DFT results

Crystal  Symmetry  Method  Remark  Result
AlGa5As6  #156  GFN1-xTB (tight binding)  -  cell volume 283.6 Å³; number of atoms in the cell 12
W2CuPd3  Pmm2  EAM (force field)  -  unit cell volume 93.32 Å³; number of formula units Z 1
Sc2PbTe4  #62  r2SCAN+rVV10  -  volume of the unit cell (28 atoms) 853.7 Å³; volume per atom 30.49 Å³
PbIrBaO6  #149  GGA-PBEsol  doubtful  volume of the conventional unit cell 147.6 Å³; number of atoms in the cell 9
L12 Cu3Au  Pm-3m  revPBE  -  conventional cell volume (Z = 1) 55.43 Å³; volume per atom 13.86 Å³
Y5Rh2Te2  Cmce  r²SCAN  -  unit cell volume 941.8 Å³; number of formula units Z 4; volume per atom 26.16 Å³
FeCuCl6  #146  r2SCAN+U+rVV10  -  cell volume V (hexagonal axes) 536.2 Å³; number of atoms in the cell 24
lithium hydride  #160  TPSS  -  conventional cell volume (hexagonal axes) 96.57 Å³; number of formula units Z 6